Compound	Space group	Theory	Result
TlScGeBr6	P312, trigonal	r²SCAN+rVV10	number of electrons in occupied 6s states per Tl atom 2.0; mean energy of the filled thallium 6s states measured from the valence band edge -3.68 eV; number of electrons in occupied 6p states per Tl atom 0.8; number of electrons in occupied 3d states per Sc atom 1.5; number of electrons in occupied 4s states per Ge atom 2.0; mean energy of the filled germanium 4s states measured from the valence band edge -6.01 eV
SrLa2ZrO6	R3, rhombohedral	r2SCAN meta-GGA	number of electrons in occupied 5d states per La atom 1.2; mean energy of the filled lanthanum 5d states measured from the valence band edge -1.94 eV; number of electrons in occupied 4f states per La atom 0.2; mean energy of the filled lanthanum 4f states measured from the valence band edge -1.03 eV; number of electrons in occupied 4d states per Zr atom 1.8; mean energy of the filled zirconium 4d states measured from the valence band edge -2.34 eV
BaCa5Ag2	Immm, orthorhombic	r2SCAN meta-GGA	number of electrons in occupied 5p states per Ba atom 6.0; centroid of the occupied Ba 5p PDOS (E_F = 0) -14.71 eV; number of electrons in occupied 4d states per Ag atom 9.9; centroid of the occupied Ag 4d PDOS (E_F = 0) -5.00 eV
TlBi5S8	Cm, monoclinic	r²SCAN+rVV10	number of electrons in occupied 6s states per Tl atom 1.9; mean energy of the filled thallium 6s states measured from the valence band edge -4.67 eV; number of electrons in occupied 6p states per Tl atom 0.8; number of electrons in occupied 6s states per Bi atom 2.0; mean energy of the filled bismuth 6s states measured from the valence band edge -9.94 eV; number of electrons in occupied 6p states per Bi atom 2.2
CuPtSbSe3	P2_12_12_1, orthorhombic	r2SCAN meta-GGA	number of electrons in occupied 3d states per Cu atom 9.7; mean energy of the filled copper 3d states measured from the valence band edge -2.09 eV; number of electrons in occupied 5d states per Pt atom 8.8; mean energy of the filled platinum 5d states measured from the valence band edge -3.25 eV; number of electrons in occupied 5s states per Sb atom 1.9; mean energy of the filled antimony 5s states measured from the valence band edge -8.78 eV
Lu2ReC2	Pnma, orthorhombic	r2SCAN meta-GGA	number of electrons in occupied 5d states per Lu atom 2.1; number of electrons in occupied 4f states per Lu atom 14; centroid of the occupied Lu 4f PDOS (E_F = 0) -4.30 eV; number of electrons in occupied 5d states per Re atom 5.6; centroid of the occupied Re 5d PDOS (E_F = 0) -3.35 eV; number of electrons in occupied 2p states per C atom 3.3
La5Ru2Au	I4/mcm, tetragonal	r2SCAN meta-GGA	number of electrons in occupied 5d states per La atom 2.2; centroid of the occupied La 5d PDOS (E_F = 0) -1.85 eV; number of electrons in occupied 4f states per La atom 0.2; centroid of the occupied La 4f PDOS (E_F = 0) -1.60 eV; number of electrons in occupied 4d states per Ru atom 7.4; centroid of the occupied Ru 4d PDOS (E_F = 0) -2.05 eV
CeU4O10	R-3m, rhombohedral	r²SCAN+U	number of electrons in occupied 5f states per U atom 2.7; centroid of the occupied U 5f PDOS (E_F = 0) -1.58 eV; number of electrons in occupied 2p states per O atom 4.7; centroid of the occupied O 2p PDOS (E_F = 0) -4.29 eV
YPd4Au5	C2/m, monoclinic	r2SCAN meta-GGA	number of electrons in occupied 4d states per Y atom 2.0; centroid of the occupied Y 4d PDOS (E_F = 0) -3.53 eV; number of electrons in occupied 4d states per Pd atom 9.4; centroid of the occupied Pd 4d PDOS (E_F = 0) -2.47 eV; number of electrons in occupied 5d states per Au atom 9.7; centroid of the occupied Au 5d PDOS (E_F = 0) -4.36 eV
Ba2Hg(BO3)2	C2/m, monoclinic	r2SCAN meta-GGA	number of electrons in occupied 5p states per Ba atom 5.9; mean energy of the filled barium 5p states measured from the valence band edge -11.01 eV; number of electrons in occupied 5d states per Hg atom 9.9; mean energy of the filled mercury 5d states measured from the valence band edge -5.73 eV; number of electrons in occupied 2p states per B atom 1.1; mean energy of the filled boron 2p states measured from the valence band edge -4.46 eV
Ti5VGa3	P6_3/mcm, hexagonal	r2SCAN meta-GGA	number of electrons in occupied 3d states per Ti atom 2.9; centroid of the occupied Ti 3d PDOS (E_F = 0) -1.45 eV; number of electrons in occupied 3d states per V atom 3.8; centroid of the occupied V 3d PDOS (E_F = 0) -1.66 eV; number of electrons in occupied 4s states per Ga atom 1.2; centroid of the occupied Ga 4s PDOS (E_F = 0) -6.91 eV
(H3O)C2O2Cl3·5H2O	P-1	r²SCAN+rVV10	number of electrons in occupied 2p states per C atom 2.0; mean energy of the filled carbon 2p states measured from the valence band edge -5.69 eV; number of electrons in occupied 1s states per H atom 0.4; mean energy of the filled hydrogen 1s states measured from the valence band edge -6.70 eV; number of electrons in occupied 2p states per O atom 4.9; mean energy of the filled oxygen 2p states measured from the valence band edge -3.32 eV
LaScZrIr2	I-4m2	r2SCAN meta-GGA	number of electrons in occupied 4d states per Zr atom 3.0; centroid of the occupied Zr 4d PDOS (E_F = 0) -2.43 eV; number of electrons in occupied 5d states per Ir atom 8.0; centroid of the occupied Ir 5d PDOS (E_F = 0) -2.96 eV
La2Rh3IrGa4	P-4m2, tetragonal	r2SCAN meta-GGA	number of electrons in occupied 5d states per La atom 2.0; centroid of the occupied La 5d PDOS (E_F = 0) -2.72 eV; number of electrons in occupied 4f states per La atom 0.2; centroid of the occupied La 4f PDOS (E_F = 0) -1.96 eV; number of electrons in occupied 4d states per Rh atom 8.3; centroid of the occupied Rh 4d PDOS (E_F = 0) -2.53 eV
MgPtTeO6	P-31c	r2SCAN meta-GGA	number of electrons in occupied 2p states per O atom 5.0; mean energy of the filled oxygen 2p states measured from the valence band edge -3.56 eV
La3Ir2Sn7	Cmmm	r2SCAN meta-GGA	number of electrons in occupied 5s states per Sn atom 1.4; centroid of the occupied Sn 5s PDOS (E_F = 0) -7.53 eV; number of electrons in occupied 5p states per Sn atom 2.6; centroid of the occupied Sn 5p PDOS (E_F = 0) -2.91 eV